Calculated properties

Compound, Space group, Theory, Result
As2 Sc6 Se3 Te1, C2/m, r²SCAN, Sc 3d contribution to N(EF) in states per eV per Sc atom 0.75; As 4s contribution to N(EF) in states per eV per As atom 0.003; As 4p contribution to N(EF) in states per eV per As atom 0.035; Te 5s contribution to N(EF) in states per eV per Te atom 0.004; Te 5p contribution to N(EF) in states per eV per Te atom 0.060; Se 4p contribution to N(EF) in states per eV per Se atom 0.045
Co5Al2SiB2, P4/mbm, r²SCAN, Co 3d contribution to N(EF) in states per eV per Co atom 0.44; Al 3p contribution to N(EF) in states per eV per Al atom 0.11; Si 3p contribution to N(EF) in states per eV per Si atom 0.15; B 2p contribution to N(EF) in states per eV per B atom 0.12
Ge1 Sb2 Ti6, P-62m, r²SCAN, Ti 3d contribution to N(EF) in states per eV per Ti atom 0.51; Ge 4s contribution to N(EF) in states per eV per Ge atom 0.003; Ge 4p contribution to N(EF) in states per eV per Ge atom 0.036; Sb 5s contribution to N(EF) in states per eV per Sb atom 0.002; Sb 5p contribution to N(EF) in states per eV per Sb atom 0.036
YPd14Sb, P4/mmm, r²SCAN, Y 4d contribution to N(EF) in states per eV per Y atom 0.20; Pd 4d contribution to N(EF) in states per eV per Pd atom 0.98; Sb 5s contribution to N(EF) in states per eV per Sb atom 0.11; Sb 5p contribution to N(EF) in states per eV per Sb atom 0.40
C2 In1 Sn1 Ta4, P-6m2, r²SCAN, Ta 5d contribution to N(EF) in states per eV per Ta atom 0.61; In 5s contribution to N(EF) in states per eV per In atom 0.027; In 5p contribution to N(EF) in states per eV per In atom 0.13; Sn 5s contribution to N(EF) in states per eV per Sn atom 0.068; Sn 5p contribution to N(EF) in states per eV per Sn atom 0.22; C 2p contribution to N(EF) in states per eV per C atom 0.086
CaNi2Si2, P4/nmm, r²SCAN, Ca 3d contribution to N(EF) in states per eV per Ca atom 0.37; Ni 3d contribution to N(EF) in states per eV per Ni atom 0.51; Si 3p contribution to N(EF) in states per eV per Si atom 0.39
La1 Mg1 Y2, P4/mmm, r²SCAN, La 5d contribution to N(EF) in states per eV per La atom 0.74; La 4f contribution to N(EF) in states per eV per La atom 0.078; Y 4d contribution to N(EF) in states per eV per Y atom 0.90
In1 La1 Sb2, P4/mmm, r2SCAN+rVV10, La 5d contribution to N(EF) in states per eV per La atom 0.39; La 4f contribution to N(EF) in states per eV per La atom 0.18; In 5s contribution to N(EF) in states per eV per In atom 0.13; In 5p contribution to N(EF) in states per eV per In atom 0.26; Sb 5s contribution to N(EF) in states per eV per Sb atom 0.029; Sb 5p contribution to N(EF) in states per eV per Sb atom 0.47
As1 Cr2 Se1, P-6m2, r²SCAN, Cr 3d contribution to N(EF) in states per eV per Cr atom 0.25; As 4s contribution to N(EF) in states per eV per As atom 0.033; As 4p contribution to N(EF) in states per eV per As atom 0.11; Se 4p contribution to N(EF) in states per eV per Se atom 0.16
Hf3 Sn2 Zr2, C2/m, r²SCAN, Hf 5d contribution to N(EF) in states per eV per Hf atom 0.98; Zr 4d contribution to N(EF) in states per eV per Zr atom 0.69; Sn 5s contribution to N(EF) in states per eV per Sn atom 0.031; Sn 5p contribution to N(EF) in states per eV per Sn atom 0.15
As1 O4 Ru1, I4_1md, r²SCAN, Ru 4d contribution to N(EF) in states per eV per Ru atom 0.32; As 4s contribution to N(EF) in states per eV per As atom 0.020; As 4p contribution to N(EF) in states per eV per As atom 0.008; O 2p contribution to N(EF) in states per eV per O atom 0.041
Mg1 Pd4 Te1, Amm2, r²SCAN, Pd 4d contribution to N(EF) in states per eV per Pd atom 0.26; Te 5s contribution to N(EF) in states per eV per Te atom 0.092; Te 5p contribution to N(EF) in states per eV per Te atom 0.45
Ca1 Ni3 P2, C2/m, r²SCAN, Ca 3d contribution to N(EF) in states per eV per Ca atom 0.21; Ni 3d contribution to N(EF) in states per eV per Ni atom 0.68; P 3p contribution to N(EF) in states per eV per P atom 0.37
MgMn4GaC2, P-6m2, r²SCAN, Mn 3d contribution to N(EF) in states per eV per Mn atom 0.44; Ga 4s contribution to N(EF) in states per eV per Ga atom 0.021; Ga 4p contribution to N(EF) in states per eV per Ga atom 0.12; C 2p contribution to N(EF) in states per eV per C atom 0.062
YSc5Cu6, Immm, r²SCAN, Y 4d contribution to N(EF) in states per eV per Y atom 0.79; Sc 3d contribution to N(EF) in states per eV per Sc atom 0.79; Cu 3d contribution to N(EF) in states per eV per Cu atom 0.098